At the DFT-r2SCAN level, TaRhGe [Pnma] shows a centroid of the Ta-projected phonon DOS of 119 cm^-1, a centroid of the Rh-projected phonon DOS of 177 cm^-1 and a centroid of the Ge-projected phonon DOS of 227 cm^-1.

According to r2SCAN+U+rVV10, NH4VO(PO4)·H2O [P21] has a centroid of the N-projected phonon DOS of 632 cm^-1, a centroid of the H-projected phonon DOS of 1712 cm^-1, a centroid of the V-projected phonon DOS of 346 cm^-1, a centroid of the P-projected phonon DOS of 631 cm^-1 and a centroid of the O-projected phonon DOS of 482 cm^-1.

At the DFT-r2SCAN level, YB2C2 [P4/mbm] shows a centroid of the Y-projected phonon DOS of 161 cm^-1, a centroid of the B-projected phonon DOS of 712 cm^-1 and a centroid of the C-projected phonon DOS of 690 cm^-1.

According to r2SCAN+U, hexagonal perovskite Ba3Ir2NiO9 has a centroid of the Ba-projected phonon DOS of 96 cm^-1, a centroid of the Ni-projected phonon DOS of 198 cm^-1, a centroid of the Ir-projected phonon DOS of 186 cm^-1 and a centroid of the O-projected phonon DOS of 376 cm^-1.

According to DFT-r2SCAN, BeS4Zn3 [P-43m] has a centroid of the Zn-projected phonon DOS of 155 cm^-1, a centroid of the Be-projected phonon DOS of 454 cm^-1 and a centroid of the S-projected phonon DOS of 282 cm^-1.

At the r2SCAN+rVV10 level, Ag2BeSnSe4 [I-42m] shows a ⟨ω_ph⟩ of 163 cm^-1, a Debye temp. (from avg. phonon frequency) of 313 K, a widest phononic band gap of 175 cm^-1, a vibrational zero-point energy of 30.3 meV per atom and an isochoric specific heat capacity (298 K) of 0.281 J/g·K.

At the r2SCAN+rVV10 level, Ba3Bi2S4Te2 [R-3m] shows a centroid of the Ba-projected phonon DOS of 91 cm^-1, a centroid of the Bi-projected phonon DOS of 67 cm^-1, a centroid of the Te-projected phonon DOS of 95 cm^-1 and a centroid of the S-projected phonon DOS of 175 cm^-1.

According to DFT-r2SCAN, antiperovskite AlCSc3 has a centroid of the Sc-projected phonon DOS of 218 cm^-1, a centroid of the Al-projected phonon DOS of 217 cm^-1 and a centroid of the C-projected phonon DOS of 504 cm^-1.

According to DFT-r2SCAN, InSc2 [P63/mmc] has a centroid of the Sc-projected phonon DOS of 164 cm^-1 and a centroid of the In-projected phonon DOS of 109 cm^-1.

According to r2SCAN+rVV10, As2Sn2Sr [R-3m] has a ⟨ω_ph⟩ of 119 cm^-1, a Debye temp. (from avg. phonon frequency) of 227 K, a widest phononic band gap of 0 cm^-1, a vibrational zero-point energy of 22.0 meV per atom and an isochoric specific heat capacity (298 K) of 0.255 J/g·K.

At the DFT-r2SCAN level, EuVO4 [I41/a] shows a centroid of the Eu-projected phonon DOS of 127 cm^-1, a centroid of the V-projected phonon DOS of 401 cm^-1 and a centroid of the O-projected phonon DOS of 424 cm^-1.

According to DFT-r2SCAN, double perovskite strontium yttrium tantalate has a centroid of the Sr-projected phonon DOS of 130 cm^-1, a centroid of the Y-projected phonon DOS of 207 cm^-1, a centroid of the Ta-projected phonon DOS of 179 cm^-1 and a centroid of the O-projected phonon DOS of 393 cm^-1.

According to DFT-r2SCAN, Cu4Sn2Sr [I4/mcm] has a centroid of the Sr-projected phonon DOS of 106 cm^-1, a centroid of the Cu-projected phonon DOS of 133 cm^-1 and a centroid of the Sn-projected phonon DOS of 122 cm^-1.

According to r2SCAN+U, CaF6InV [P312] has a centroid of the Ca-projected phonon DOS of 225 cm^-1, a centroid of the In-projected phonon DOS of 50 cm^-1, a centroid of the V-projected phonon DOS of 313 cm^-1 and a centroid of the F-projected phonon DOS of 255 cm^-1.

According to DFT-r2SCAN, Ag3F7Pd [Cm] has a centroid of the Ag-projected phonon DOS of 88 cm^-1, a centroid of the Pd-projected phonon DOS of 261 cm^-1 and a centroid of the F-projected phonon DOS of 270 cm^-1.

At the DFT-r2SCAN level, CaPdF6 [R-3] shows a centroid of the Ca-projected phonon DOS of 214 cm^-1, a centroid of the Pd-projected phonon DOS of 279 cm^-1 and a centroid of the F-projected phonon DOS of 310 cm^-1.

At the r2SCAN+rVV10 level, Bi4MgTe7 [P-3m1] shows a centroid of the Bi-projected phonon DOS of 70 cm^-1, a centroid of the Mg-projected phonon DOS of 169 cm^-1 and a centroid of the Te-projected phonon DOS of 91 cm^-1.

According to DFT-r2SCAN, V4Al23 [P63/mmc] has a centroid of the V-projected phonon DOS of 262 cm^-1 and a centroid of the Al-projected phonon DOS of 249 cm^-1.

According to DFT-r2SCAN, Ru4Sc11 [Fm-3m] has a centroid of the Sc-projected phonon DOS of 185 cm^-1 and a centroid of the Ru-projected phonon DOS of 119 cm^-1.